Computed values

MgPd2Au2 [C2/m] was studied in r²SCAN, where its formation energy equals -0.43 eV per atom.
Within r²SCAN, Ba4PdAu3 [No. 25] is found to have an interband ε2 (0.5 eV) of 24, an interband ε2 (0.75 eV) of 17, an interband ε2 (1 eV) of 14, an interband ε2 (1.25 eV) of 13, an interband ε2 (1.5 eV) of 13 and an interband ε2 (2 eV) of 8.4.
Within r²SCAN, LaCuMgS3 [No. 11] is found to have a band centre from the valence band top (filled shells, S 3p) of -3.11 eV.
TlCoZrSe3 [No. 11] was studied in r2SCAN+rVV10, where its magnetic moment equals 0.00 μB per atom.